Calculated properties

Crystal  Symmetry  Method  Result
Ge₇Si  P4̄m2  MACE-MPA-0 (machine-learned potential)  unit-cell volume 183.3 Å³; number of formula units Z 1; volume per atom 22.91 Å³
Ge₂SbScTe₅  P3m1  rev-vdW-DF2  volume of the unit cell (Z = 1) 262.5 Å³; volume per atom 29.16 Å³